Computed values

DFT-r2SCAN gives Fe14CoPb (Cmmm, #65) (remark: another spin order may be lower) a net moment per formula unit of 38.03 μB. DFT-r2SCAN predicts that LaMnOSe2 (C2/m, #12) has a net moment per formula unit of 4.01 μB. DFT-r2SCAN predicts that CoCuAl (P4mm, #99) has a net moment per formula unit of 1.0 μB. DFT-r2SCAN predicts that CaY4Sb4Te (P6_3mc, #186) has a net moment per formula unit of 0.00 μB. r2SCAN+rVV10 gives Sr2PaP3 (Immm) a net moment per formula unit of 0.00 μB. DFT-PBEsol gives Ba2FePbO6 (P4/mmm, #123) (remark: another spin order may be lower) a net moment per formula unit of 3.52 μB. DFT-r2SCAN predicts that ScRuRhSb (F-43m, #216) has a net moment per formula unit of 1.0 μB. r2SCAN+U predicts that Bi2MgMnO6 (P2_1/c, #14) has a net moment per formula unit of 0.00 μB.